r2SCAN gives CaNb2Al4 in I4/mmm an average Bader volume of Ca of 13.4 Å^3, an average Bader volume of Nb of 20.1 Å^3 and an average Bader volume of Al of 19.5 Å^3.
r2SCAN gives a neutral vacant oxygen site in cubic K2N6NiO12Pb in #202 (44-atom cell) an average nearest-neighbor outward relaxation at the defect site of -0.081 angstrom and a maximum host-atom displacement Δr_max of 0.132 angstrom.
HSE06 predicts that monoclinic Ba3GaSb in #12 has a calculated bandgap energy of 0.00 eV.
r2SCAN gives tetragonal InPd5Te in #123 a ΔHf of -0.44 eV/atom.
r2SCAN gives tetragonal F8Na2Pu in #139 a convex hull distance ΔE_hull of 47 meV atom⁻¹, an atomisation energy per atom of 4.11 eV/atom, a D_calc of 4.68 g cm⁻³ and a heat of formation with spin-orbit effects included of -3.017 eV/atom.
r²SCAN+rVV10 with HSE06 band edges predicts that R-3m PdCoO2(0001) on R-3 NiTiO3(0001) (remark: this method failed a lab check: a barrier's change between two metals on one substrate) has a Schottky barrier Φn of 1.15 eV and a Schottky barrier Φp of 3.01 eV.
PET-OMat-S+D3(BJ) (machine-learned potential) gives PbCl4 in I-42m a lowest q = 0 optical phonon frequency ν_opt (minus sign if imaginary) of 47.82 1/cm.
r2SCAN predicts that BeAl2SiN4 in I-42m has a mean atomic volume of 9.4 Å^3/atom.